Computed values

Compound & Space group & Case & Method & Result \\
\hline
tetragonal ordered Mg$_{0.5}$Zn$_{0.5}$Te & P-4m2, tetragonal & +1.5% biaxial strain in (100), no Poisson relaxation & LDA (VWN) & computed band gap 1.2 eV \\
tetragonal Pd$_{6}$CrMg & P4/mmm, tetragonal & - & r²SCAN & field gradient Vzz (Mg) 0.07 ×10²¹ V/m²; field gradient's asymmetry (Mg) 0.00; quadrupole coupling size (Mg) 0.331 MHz; highest NQR line (Mg) 0.099 MHz; field gradient Vzz (Cr) 0.61 ×10²¹ V/m²; field gradient's asymmetry (Cr) 0.00 \\